Simulation summary

Zr4CuAl [I422]
functional: r²SCAN
r.m.s. velocity on the Fermi surface: 2.45 10⁵ m/s
intraband plasma frequency for a-axis polarisation: 2.12 eV
Drude plasma frequency for E ∥ b: 2.12 eV
plasma frequency along the c axis: 2.41 eV

KMoS [P63/m]
functional: r²SCAN
r.m.s. velocity on the Fermi surface: 4.39 10⁵ m/s
intraband plasma frequency for a-axis polarisation: 0.65 eV
Drude plasma frequency for E ∥ b: 0.65 eV
plasma frequency along the c axis: 3.51 eV